Computed values

Formula	Space group	Method	Remark	Total magnetic moment [μB/formula unit]
K<sub>2</sub>BiBS<sub>4</sub>	P2<sub>1</sub>/m, No. 11	r²SCAN+rVV10	-	0.00
Cr3Si-type Nb<sub>3</sub>Rh	-	r²SCAN	-	0.00
Tm<sub>4</sub>RhIn	F-43m, No. 216	r²SCAN	4f moments left out	0.00
CuZnGaSe<sub>3</sub>	C222, No. 21	r²SCAN	-	0.00
Cs2Al2S3Br2	P-43m	GGA-PBE	-	0.00
Nb3Co3Ge2Si	P-62m	GGA-PBEsol	another spin order may be lower	1.4
HfMnFeAl	F-43m, No. 216	r²SCAN	-	4.03
CuTa<sub>2</sub>O<sub>6</sub>	P2<sub>1</sub>/c, No. 14	r²SCAN+U	-	0.00
Li<sub>4</sub>GeSe<sub>4</sub>	I222, No. 23	HSEsol	-	0.00
CsIn<sub>2</sub>PuBr<sub>6</sub>	P1, No. 1	r²SCAN+U	-	5.0
CoOs<sub>3</sub>Ir<sub>6</sub>	P4/nmm, No. 129	r²SCAN	-	2.43
Na2Mn2Br7	C2/m	r²SCAN+U+rVV10	-	9.00